Calculated properties

orthorhombic terbium chromite (300 K) was studied in r2SCAN+U, where its cubic-to-harmonic force ratio in percent at classical thermal displacements equals 14, its 4ph percentage of the scattering rate of heat-carrying modes equals 6 and its wave-like tunneling share of κ_L in percent equals 4.